Calculations on cubic RbTl3Br4 (Pm-3m) with DFT-r2SCAN yield a mass per unit volume of 5.53 g cm⁻³, a formation energy with respect to competing phases of 3 meV atom⁻¹ and an energy of cohesion of 2.77 eV per atom.
With DFT (LDA), we obtain for cubic CsMgBr3 (Pm-3m) an attenuation length at a wavelength of 30.4 nm from time-dependent DFT of 119.8 nm, an attenuation length at a wavelength of 58.4 nm from time-dependent DFT of 15.7 nm, a 30.4 nm reflectivity calculated with time-dependent DFT of 0.37 %, a 58.4 nm reflectivity calculated with time-dependent DFT of 8.0 % and an absorption length ratio L_abs(30.4 nm)/L_abs(58.4 nm) of 7.6.
Calculations on niobium-doped WS2 containing 17 mol% WSe2, with a dopant concentration of 10^20.49 cm⁻³, grown at 1100 °C and anion share 0.9 with r2SCAN (remark: an upper limit) yield a decimal logarithm of the compensation charge density in cm⁻³ of 12.
Calculations on CaCdO2 (Pmmn) with DFT-HSE06 yield a net magnetic moment μ of 0.00 μB per atom.
With DFT-r2SCAN, we obtain for double perovskite Ba2MgWO6 (Fm-3m) a mass per unit volume of 7.20 g cm⁻³, a formation energy with respect to competing phases of -54 meV atom⁻¹ and an energy of cohesion of 6.09 eV per atom.
Calculations on cubic Na2O (Pn-3m) with DFT (LDA) yield a calculated bandgap energy of 0.67 eV.
With r2SCAN+U, we obtain for orthorhombic Fe2VO5 (Cmc21) an average volume per atom of 11.2 Å^3/atom.
With DFT-r2SCAN, we obtain for the (131) surface of ScNiSi2 (Cmcm) (no spin) an E_surf of 1.45 J/m2.
With DFT-PBEsol, we obtain for tetragonal MoTaCN (P4/mmm) a mass per unit volume of 12.06 g cm⁻³, an average nearest-neighbor distance of 2.158 angstrom, a lattice parameter a of 3.109 angstrom, a lattice constant c of 4.317 angstrom and a ⟨d_NN⟩ (Mo site, 6-fold coordination) of 2.185 angstrom.
Calculations on GaYN2 (P-4m2) with rSCAN yield an average volume per atom of 14.7 Å^3/atom.
With LAK, we obtain for ceria (CeO2) ((001) in-plane biaxial strain of +1%) an E(ε) − E(0) of 2.720 meV atom⁻¹ and an average of the two in-plane principal stresses (tension taken as positive) of 3.808 GPa.
With PET-MAD-S 1.6 (machine-learned potential), we obtain for InGa2Sb3 (Imm2) (at 1 GPa) a bulk modulus B of 50 GPa.